{"formula": "Mn2CuGaN (manganese copper gallium nitride)", "sg": "P4/mmm", "xc": "PBEsol", "remark": "not the ground state", "conventional cell volume [Å³]": 54.89, "number of atoms in the cell": 5, "volume per atom [Å³]": 10.98}
{"formula": "Zr4CSb2As", "sg": "P-3m1", "xc": "PET-OMAD-S (machine-learned potential)", "conventional cell volume (8 atoms) [Å³]": 155.6}
{"formula": "SnMo2O8 (tin molybdenum oxide)", "sg": "P2_13", "xc": "r2SCAN", "conventional cell volume (44 atoms) [Å³]": 745.8}
{"formula": "In4C6Te5", "sg": "P3m1", "xc": "r2SCAN+rVV10", "conventional cell volume (15 atoms) [Å³]": 371.7, "volume per atom [Å³]": 24.78}
{"formula": "Ta-Mn-Fe compound TaMnFe", "sg": "Amm2", "xc": "PET-OMat-S (machine-learned potential)", "conventional cell volume (Z = 8) [Å³]": 309.1}
{"formula": "FeIn2Se4 (iron indium selenide)", "sg": "I-42m", "xc": "PBEsol", "conventional cell volume [Å³]": 374.2, "number of atoms in the cell": 14}
{"formula": "Ba3La6CoNi2", "sg": "P-31m", "xc": "r2SCAN", "conventional cell volume (Z = 1) [Å³]": 454.2}
{"formula": "MgSc5Ni4", "sg": "P4/mmm", "xc": "MACE-MPA-0 (machine-learned potential)", "conventional cell volume (Z = 1) [Å³]": 174.8}
{"formula": "ReW2S6 (rhenium tungsten sulfide)", "sg": "Cm", "xc": "r2SCAN+D3(BJ)", "conventional cell volume (Z = 2) [Å³]": 322.4}
{"formula": "ZnIn2Se3 (zinc indium selenide)", "sg": "R3m", "xc": "r2SCAN", "conventional cell volume (hexagonal axes) [Å³]": 508.0, "number of formula units Z": 3, "volume per atom [Å³]": 28.22}
{"formula": "Mn5AgGe4 (manganese silver germanide)", "sg": "Pbcm", "xc": "r2SCAN", "conventional cell volume (80 atoms) [Å³]": 1199}
{"formula": "Y2GaS (yttrium gallium sulfide)", "sg": "Cmcm", "xc": "r2SCAN", "conventional cell volume [Å³]": 359.7, "number of formula units Z": 4, "volume per atom [Å³]": 22.48}